Computed values

1. hexagonal Ba$_{3}$Sr$_{3}$ZnIn$_{2}$ in P$\bar{6}$2m: r²SCAN zz component of the Ba electric-field-gradient tensor in its principal axis system 3.76 ×10²¹ V/m², asymmetry parameter η of the Ba EFG tensor 0.20, unsigned quadrupole coupling constant (QCC) of Ba 21.4 MHz, frequency of the uppermost Ba NQR line 10.8 MHz, zz component of the Sr electric-field-gradient tensor in its principal axis system 6.36 ×10²¹ V/m², asymmetry parameter η of the Sr EFG tensor 0.09
2. orthorhombic Ho$_{5}$NiSb$_{2}$ in Pnma: r²SCAN+rVV10 zz component of the Ni electric-field-gradient tensor in its principal axis system -2.92 ×10²¹ V/m², asymmetry parameter η of the Ni EFG tensor 0.71, unsigned quadrupole coupling constant (QCC) of Ni 11.4 MHz, frequency of the uppermost Ni NQR line 6.17 MHz, zz component of the Sb electric-field-gradient tensor in its principal axis system -5.57 ×10²¹ V/m², asymmetry parameter η of the Sb EFG tensor 0.74
3. tetragonal La$_{3}$Nb$_{2}$N$_{5}$Se$_{2}$ in I4/mmm: r²SCAN zz component of the Nb electric-field-gradient tensor in its principal axis system 14.5 ×10²¹ V/m², asymmetry parameter η of the Nb EFG tensor 0.00, unsigned quadrupole coupling constant (QCC) of Nb 112 MHz, frequency of the uppermost Nb NQR line 18.7 MHz, zz component of the Se electric-field-gradient tensor in its principal axis system 6.39 ×10²¹ V/m², asymmetry parameter η of the Se EFG tensor 0.00
4. monoclinic K$_{3}$Li$_{2}$F$_{7}$ in P2/m: r²SCAN zz component of the Li electric-field-gradient tensor in its principal axis system -0.04 ×10²¹ V/m²
5. monoclinic Sc$_{8}$FeCo$_{2}$ in C2/m: r²SCAN zz component of the Fe electric-field-gradient tensor in its principal axis system 1.89 ×10²¹ V/m², asymmetry parameter η of the Fe EFG tensor 0.37, zz component of the Co electric-field-gradient tensor in its principal axis system -4.73 ×10²¹ V/m², asymmetry parameter η of the Co EFG tensor 0.99, unsigned quadrupole coupling constant (QCC) of Co 48.0 MHz, frequency of the uppermost Co NQR line 9.21 MHz
6. Ba8InGa2 in C2/m: r²SCAN zz component of the In electric-field-gradient tensor in its principal axis system 3.31 ×10²¹ V/m², asymmetry parameter η of the In EFG tensor 0.48, unsigned quadrupole coupling constant (QCC) of In 61.7 MHz, frequency of the uppermost In NQR line 10.1 MHz, zz component of the Ga electric-field-gradient tensor in its principal axis system -3.99 ×10²¹ V/m², asymmetry parameter η of the Ga EFG tensor 0.68
7. monoclinic K$_{2}$BaThS$_{4}$ in P2/m: r²SCAN+rVV10 zz component of the Ba electric-field-gradient tensor in its principal axis system 9.26 ×10²¹ V/m², asymmetry parameter η of the Ba EFG tensor 0.86, unsigned quadrupole coupling constant (QCC) of Ba 52.9 MHz, frequency of the uppermost Ba NQR line 29.5 MHz, zz component of the Th electric-field-gradient tensor in its principal axis system 23.0 ×10²¹ V/m², asymmetry parameter η of the Th EFG tensor 0.84
8. tetragonal CdBeTe$_{2}$ in P$\bar{4}$m2: r²SCAN+rVV10 zz component of the Cd electric-field-gradient tensor in its principal axis system -5.21 ×10²¹ V/m², asymmetry parameter η of the Cd EFG tensor 0.00, zz component of the Be electric-field-gradient tensor in its principal axis system 0.105 ×10²¹ V/m², asymmetry parameter η of the Be EFG tensor 0.00, unsigned quadrupole coupling constant (QCC) of Be 0.134 MHz, frequency of the uppermost Be NQR line 0.067 MHz
9. Y2ZrPt2 in P4/mbm: r²SCAN zz component of the Y electric-field-gradient tensor in its principal axis system -6.75 ×10²¹ V/m², asymmetry parameter η of the Y EFG tensor 0.48, zz component of the Zr electric-field-gradient tensor in its principal axis system 9.73 ×10²¹ V/m², asymmetry parameter η of the Zr EFG tensor 0.00, unsigned quadrupole coupling constant (QCC) of Zr 41.4 MHz, frequency of the uppermost Zr NQR line 12.4 MHz
10. rhombohedral CuRhSe$_{2}$ in R$\bar{3}$m: r²SCAN zz component of the Se electric-field-gradient tensor in its principal axis system 0.44 ×10²¹ V/m², asymmetry parameter η of the Se EFG tensor 0.00
11. hexagonal YHf$_{2}$Cu$_{6}$ in P6/mmm: r²SCAN zz component of the Y electric-field-gradient tensor in its principal axis system 9.68 ×10²¹ V/m², asymmetry parameter η of the Y EFG tensor 0.00, zz component of the Hf electric-field-gradient tensor in its principal axis system -2.93 ×10²¹ V/m², asymmetry parameter η of the Hf EFG tensor 0.00, unsigned quadrupole coupling constant (QCC) of Hf 239 MHz, frequency of the uppermost Hf NQR line 51.2 MHz
12. triclinic PaICl$_{6}$ in P$\bar{1}$: r²SCAN+rVV10 zz component of the Pa electric-field-gradient tensor in its principal axis system 30.2 ×10²¹ V/m², asymmetry parameter η of the Pa EFG tensor 0.04, zz component of the I electric-field-gradient tensor in its principal axis system 207 ×10²¹ V/m², asymmetry parameter η of the I EFG tensor 0.03, unsigned quadrupole coupling constant (QCC) of I 3437 MHz, frequency of the uppermost I NQR line 1031 MHz
13. triclinic C$_{13}$H$_{10}$FNO in P$\bar{1}$: r²SCAN+rVV10 zz component of the O electric-field-gradient tensor in its principal axis system -15.2 ×10²¹ V/m², asymmetry parameter η of the O EFG tensor 0.27, unsigned quadrupole coupling constant (QCC) of O 9.40 MHz, frequency of the uppermost O NQR line 2.78 MHz, zz component of the N electric-field-gradient tensor in its principal axis system -7.36 ×10²¹ V/m², asymmetry parameter η of the N EFG tensor 0.26
14. orthorhombic FrLiAm$_{2}$O$_{4}$ in Cmcm: r²SCAN zz component of the Fr electric-field-gradient tensor in its principal axis system 22.8 ×10²¹ V/m², asymmetry parameter η of the Fr EFG tensor 0.66, zz component of the Li electric-field-gradient tensor in its principal axis system 0.25 ×10²¹ V/m², asymmetry parameter η of the Li EFG tensor 0.42, unsigned quadrupole coupling constant (QCC) of Li 0.238 MHz, frequency of the uppermost Li NQR line 0.123 MHz
15. tetragonal YMg$_{3}$Pd$_{12}$ in P4/mmm: r²SCAN zz component of the Y electric-field-gradient tensor in its principal axis system -0.72 ×10²¹ V/m², asymmetry parameter η of the Y EFG tensor 0.00
16. monoclinic PdSe$_{6}$Cl$_{2}$ in P2$_{1}$/c: r²SCAN+rVV10 zz component of the Cl electric-field-gradient tensor in its principal axis system 17.5 ×10²¹ V/m², asymmetry parameter η of the Cl EFG tensor 0.07, unsigned quadrupole coupling constant (QCC) of Cl 34.6 MHz, frequency of the uppermost Cl NQR line 17.3 MHz
17. tetragonal RhGa$_{4}$Al in I4/mcm: r²SCAN zz component of the Ga electric-field-gradient tensor in its principal axis system -4.13 ×10²¹ V/m², asymmetry parameter η of the Ga EFG tensor 0.91, unsigned quadrupole coupling constant (QCC) of Ga 17.1 MHz, frequency of the uppermost Ga NQR line 9.66 MHz, zz component of the Al electric-field-gradient tensor in its principal axis system -5.04 ×10²¹ V/m², asymmetry parameter η of the Al EFG tensor 0.00
18. tetragonal NbWIr$_{2}$ in P4/mmm: r²SCAN zz component of the Nb electric-field-gradient tensor in its principal axis system 1.05 ×10²¹ V/m², asymmetry parameter η of the Nb EFG tensor 0.00, unsigned quadrupole coupling constant (QCC) of Nb 8.14 MHz, frequency of the uppermost Nb NQR line 1.36 MHz, asymmetry parameter η of the W EFG tensor 0.00
19. rhombohedral Cs$_{6}$PoO$_{6}$ in R$\bar{3}$: r²SCAN zz component of the O electric-field-gradient tensor in its principal axis system 12.8 ×10²¹ V/m², asymmetry parameter η of the O EFG tensor 0.00, unsigned quadrupole coupling constant (QCC) of O 7.91 MHz, frequency of the uppermost O NQR line 2.37 MHz
20. cubic SrNiSi in P2$_{1}$3: r²SCAN zz component of the Sr electric-field-gradient tensor in its principal axis system -2.52 ×10²¹ V/m², asymmetry parameter η of the Sr EFG tensor 0.00, unsigned quadrupole coupling constant (QCC) of Sr 18.6 MHz, frequency of the uppermost Sr NQR line 3.10 MHz, zz component of the Ni electric-field-gradient tensor in its principal axis system 0.97 ×10²¹ V/m², asymmetry parameter η of the Ni EFG tensor 0.00
21. Ba2CrNbO6 in P63/mmc: r²SCAN+U zz component of the Cr electric-field-gradient tensor in its principal axis system -0.97 ×10²¹ V/m², asymmetry parameter η of the Cr EFG tensor 0.01, unsigned quadrupole coupling constant (QCC) of Cr 3.50 MHz, frequency of the uppermost Cr NQR line 1.75 MHz, zz component of the Nb electric-field-gradient tensor in its principal axis system 1.52 ×10²¹ V/m², asymmetry parameter η of the Nb EFG tensor 0.01
22. rhombohedral Na$_{2}$CaPbBr$_{6}$ in R3: r²SCAN+rVV10 zz component of the Ca electric-field-gradient tensor in its principal axis system 0.157 ×10²¹ V/m², asymmetry parameter η of the Ca EFG tensor 0.00, unsigned quadrupole coupling constant (QCC) of Ca 0.155 MHz, frequency of the uppermost Ca NQR line 0.033 MHz, zz component of the Pb electric-field-gradient tensor in its principal axis system 2.10 ×10²¹ V/m², asymmetry parameter η of the Pb EFG tensor 0.00
23. tetragonal MnRhPtGa in I$\bar{4}$m2: r²SCAN zz component of the Ga electric-field-gradient tensor in its principal axis system -0.69 ×10²¹ V/m², asymmetry parameter η of the Ga EFG tensor 0.00, unsigned quadrupole coupling constant (QCC) of Ga 2.84 MHz, frequency of the uppermost Ga NQR line 1.42 MHz
24. tetragonal Li$_{2}$HgCl$_{4}$ in P$\bar{4}$2m: r²SCAN+rVV10 zz component of the Li electric-field-gradient tensor in its principal axis system -0.008 ×10²¹ V/m², asymmetry parameter η of the Li EFG tensor 0.68, unsigned quadrupole coupling constant (QCC) of Li 0.0075 MHz, frequency of the uppermost Li NQR line 0.0041 MHz, zz component of the Cl electric-field-gradient tensor in its principal axis system 12.4 ×10²¹ V/m², asymmetry parameter η of the Cl EFG tensor 0.34